Simulation summary

* triclinic TiS2I2 (space group P-1, no. 2), two-dimensional structure, layer count 2: vdW-DF-C09 surface ionization energy 5.77 eV
* trigonal BaSc2P2 (space group P-3m1, no. 164): r2SCAN+rVV10 DOS at the Fermi level 0.53 per eV per atom
* monoclinic ScTe3 (space group P2_1/m, no. 11): HSE06 calculated energy gap 0.00 eV
* triclinic Mg4TiN4 (space group P-1, no. 2), Al-for-Mg substitution (AlMg), most favourable growth environment for this defect, position 2i, (x, y, z) = (0.25, 0.74, 0.5): r2SCAN with HSE06 band edges energy of formation for net charge +1 with the electron chemical potential at the VBM -1.67 eV, energy of formation for net charge 0 with the electron chemical potential at the VBM 1.07 eV
* orthorhombic MnVSb2O8 (space group Cmmm, no. 65): r2SCAN+U and HSE06 band center of the strongest IR absorption 492 cm-1, absolute infrared intensity of the most intense band 3922 km/mol, total IR intensity 9886 km/mol, frequency of the highest polar LO mode 802 cm-1
* tetragonal HfZrRh2Cu2In2 (space group P-4m2, no. 115): r2SCAN absorption cross section per unit volume of a small sphere in water from 400 to 700 nm 13 μm²/μm³, absorption cross section per unit volume of a small sphere in water from 700 to 1350 nm 6.3 μm²/μm³
* hexagonal Y3Co8Sn4 (space group P6_3mc, no. 186): r2SCAN mass per unit volume 7.86 g/cm3, E_compound − E_competing phases 83 meV atom⁻¹, E_coh 4.49 eV per atom, DOS at E_F 0.56 per eV per atom
* monoclinic Sr2LaPaN4 (space group P2/m, no. 10): r2SCAN shifted to the HSE06 gap refractive index n for 589 nm light polarised nearly normal to the b–c plane 2.73, n_b(589 nm) 2.94, refractive index (589 nm, 8° from c) 2.97
* orthorhombic YSc5Zn6 (space group Immm, no. 71): r2SCAN DOS at the Fermi level 0.77 per eV per atom
* cubic BeGaB (space group F-43m, no. 216): PBEsol volume 10.2 Å³/atom
* K3LiPu2O9 (space group P-3m1): HSE06 calculated smallest valence-to-conduction band separation at the same k-point 2.71 eV
* RhPdSn (space group Pnma): r2SCAN mean Rh Bader volume 17.0 Å^3, mean Pd Bader volume 16.4 Å^3, mean Sn Bader volume 15.2 Å^3
* K3Mg20In14 (space group Pm-3m): r2SCAN 450 nm reflectance 73 %, 550 nm reflectance 72 %, 633 nm reflectance 67 %, 650 nm reflectance 66 %
* tetragonal ZnGa3Sb4 (space group I-42m, no. 121): r2SCAN bulk modulus 52 GPa
* Li2BaGeS4 (space group I-42m): r2SCAN EFG V_zz (Li) 0.182 ×10²¹ V/m², EFG asymmetry (Li) 0.00, magnitude of the Li quadrupole coupling constant 0.176 MHz, highest zero-field quadrupole resonance frequency of the Li nuclei 0.088 MHz, EFG V_zz (Ba) -2.04 ×10²¹ V/m², EFG asymmetry (Ba) 0.00
* cubic KY3F10, K interstitial (K_i), at the defect's most favorable μ limit: r2SCAN with HSE06 band edges energy of formation for net charge +1 with the electron chemical potential at the VBM -5.34 eV